First-principles data

| compound | space group | functional | result |
|---|---|---|---|
| C₁₀H₁₁Cl₂N₃Pd | P-1 | r2SCAN+rVV10 | ⟨V_Bader⟩(Pd) 19.2 Å³; ⟨V_Bader⟩(C) 9.8 Å³; ⟨V_Bader⟩(N) 11.3 Å³; ⟨V_Bader⟩(H) 5.8 Å³; ⟨V_Bader⟩(Cl) 30.6 Å³ |
| trigonal ZrMo₂O₈ | P-31c | r2SCAN+rVV10 | ⟨V_Bader⟩(Zr) 10.2 Å³; ⟨V_Bader⟩(Mo) 10.8 Å³; ⟨V_Bader⟩(O) 17.0 Å³ |
| InGeO₃ | P-31m | r2SCAN | ⟨V_Bader⟩(In) 11.4 Å³; ⟨V_Bader⟩(Ge) 12.3 Å³; ⟨V_Bader⟩(O) 15.9 Å³ |
| CsBa2PuO5 | Immm | r2SCAN+U | ⟨V_Bader⟩(Cs) 34.5 Å³; ⟨V_Bader⟩(Ba) 25.3 Å³; ⟨V_Bader⟩(Pu) 14.6 Å³; ⟨V_Bader⟩(O) 16.1 Å³ |
| C₈H₂₄AsGaSi₂ | P-1 | r2SCAN+rVV10 | ⟨V_Bader⟩(Ga) 14.9 Å³; ⟨V_Bader⟩(Si) 5.8 Å³; ⟨V_Bader⟩(C) 14.2 Å³; ⟨V_Bader⟩(As) 32.5 Å³; ⟨V_Bader⟩(H) 7.3 Å³ |
| Lu6Cu23 | Fm-3m | r2SCAN | ⟨V_Bader⟩(Lu) 16.1 Å³; ⟨V_Bader⟩(Cu) 14.1 Å³ |
| Ba₂Zn₂Bi₃ | Cmcm | r2SCAN+rVV10 | ⟨V_Bader⟩(Ba) 29.0 Å³; ⟨V_Bader⟩(Zn) 19.2 Å³; ⟨V_Bader⟩(Bi) 40.8 Å³ |
| SrRhAgAs | P4/nmm | r2SCAN | ⟨V_Bader⟩(Sr) 19.9 Å³; ⟨V_Bader⟩(Rh) 17.6 Å³; ⟨V_Bader⟩(Ag) 28.1 Å³; ⟨V_Bader⟩(As) 24.1 Å³ |